Calculated properties

hybrid DFT (HSE06) predicts that Ca3MgPAsI2 [Pm] has an alloy formation enthalpy from the P2/m parent compounds Ca4PAsI2 and Mg4PAsI2 of -20.26 meV/atom, a hole effective mass mh* harmonically averaged over directions of 0.585 m_e, a shear modulus (VRH average) of 19.04 GPa, a VRH-averaged elastic modulus E of 47.35 GPa, a highest Γ-point phonon frequency of the simulation cell of 301.3 cm^-1 and a Voigt-Reuss-Hill Poisson ratio ν_VRH of 0.243.